Task: estimate the r2SCAN+rVV10 result for monoclinic C13H9BrF5N (Pc).
Answer: zz component of the N electric-field-gradient tensor in its principal axis system -2.94 ×10²¹ V/m², asymmetry parameter η of the N EFG tensor 0.89, magnitude of the N quadrupole coupling constant 1.45 MHz, maximum nitrogen nuclear quadrupole resonance (NQR) frequency 1.41 MHz, zz component of the Br electric-field-gradient tensor in its principal axis system -7.80 ×10²¹ V/m² and asymmetry parameter η of the Br EFG tensor 0.55

Task: estimate the r2SCAN+rVV10 result for orthorhombic Nd3N2SeBr (Pnma).
Answer: zz component of the Se electric-field-gradient tensor in its principal axis system 3.21 ×10²¹ V/m², asymmetry parameter η of the Se EFG tensor 0.74, zz component of the Br electric-field-gradient tensor in its principal axis system -4.92 ×10²¹ V/m², asymmetry parameter η of the Br EFG tensor 0.35, magnitude of the Br quadrupole coupling constant 36.7 MHz and maximum bromine nuclear quadrupole resonance (NQR) frequency 18.7 MHz